First-principles data

| formula | symmetry | method | result |
|---|---|---|---|
| orthorhombic Mg-In compound Mg₂In | Immm | r2SCAN meta-GGA | electric field gradient Vzz at Mg -0.15 ×10²¹ V/m²; Mg quadrupolar asymmetry parameter ηQ 0.57; Mg quadrupolar coupling magnitude 0.739 MHz; Mg NQR frequency ν_NQR (highest line) 0.210 MHz; electric field gradient Vzz at In 6.89 ×10²¹ V/m²; In quadrupolar asymmetry parameter ηQ 0.28 |
| hexagonal Ag-Au-Zn compound AgAuZn | P6₃/mmc | r2SCAN meta-GGA | electric field gradient Vzz at Ag -3.04 ×10²¹ V/m²; Ag quadrupolar asymmetry parameter ηQ 0.00; electric field gradient Vzz at Zn 3.38 ×10²¹ V/m²; Zn quadrupolar asymmetry parameter ηQ 0.00; Zn quadrupolar coupling magnitude 9.97 MHz; Zn NQR frequency ν_NQR (highest line) 2.99 MHz |
| tetragonal barium palladium platinum antimonide (Ba₂PdPt₄Sb₃) | P4̄m2 | r2SCAN meta-GGA | electric field gradient Vzz at Ba -0.83 ×10²¹ V/m²; Ba quadrupolar asymmetry parameter ηQ 0.72; Ba quadrupolar coupling magnitude 4.73 MHz; Ba NQR frequency ν_NQR (highest line) 2.56 MHz; electric field gradient Vzz at Pd 2.43 ×10²¹ V/m²; Pd quadrupolar asymmetry parameter ηQ 0.00 |
| rhombohedral Ca-Pd-In-Al compound CaPd₄In₂Al | R3̄m | r2SCAN meta-GGA | electric field gradient Vzz at Ca -1.39 ×10²¹ V/m²; Ca quadrupolar asymmetry parameter ηQ 0.00; Ca quadrupolar coupling magnitude 1.37 MHz; Ca NQR frequency ν_NQR (highest line) 0.294 MHz; electric field gradient Vzz at In 9.20 ×10²¹ V/m²; In quadrupolar asymmetry parameter ηQ 0.00 |
| EuMnOSe | Cmc21 | r2SCAN meta-GGA | electric field gradient Vzz at Eu -14.9 ×10²¹ V/m²; Eu quadrupolar asymmetry parameter ηQ 0.75; Eu quadrupolar coupling magnitude 325 MHz; Eu NQR frequency ν_NQR (highest line) 89.6 MHz; electric field gradient Vzz at Mn -8.20 ×10²¹ V/m²; Mn quadrupolar asymmetry parameter ηQ 0.32 |
| BaRhSn2Ge | I4mm | r2SCAN meta-GGA | electric field gradient Vzz at Sn 24.4 ×10²¹ V/m²; Sn quadrupolar asymmetry parameter ηQ 0.06; electric field gradient Vzz at Ge -8.03 ×10²¹ V/m²; Ge quadrupolar asymmetry parameter ηQ 0.00; Ge quadrupolar coupling magnitude 38.0 MHz; Ge NQR frequency ν_NQR (highest line) 6.34 MHz |
| hexagonal titanium tantalum boride (TiTa₂B₆) | P6/mmm | r2SCAN meta-GGA | electric field gradient Vzz at Ti 1.52 ×10²¹ V/m²; Ti quadrupolar asymmetry parameter ηQ 0.00; Ti quadrupolar coupling magnitude 9.08 MHz; Ti NQR frequency ν_NQR (highest line) 1.95 MHz; electric field gradient Vzz at Ta 10.2 ×10²¹ V/m²; Ta quadrupolar asymmetry parameter ηQ 0.00 |
| hexagonal Mn-Fe-Ga compound MnFe₆Ga | P6̄m2 | r2SCAN meta-GGA | electric field gradient Vzz at Mn 0.52 ×10²¹ V/m²; Mn quadrupolar asymmetry parameter ηQ 0.00; Mn quadrupolar coupling magnitude 4.16 MHz; Mn NQR frequency ν_NQR (highest line) 1.25 MHz; electric field gradient Vzz at Ga -0.03 ×10²¹ V/m² |